Q: What does HSE06 hybrid DFT give for V2MnFr2O6Br2 [Cmm2]?
A: The sizes of the largest moments within atomic spheres (Mn) is 4.08 μB.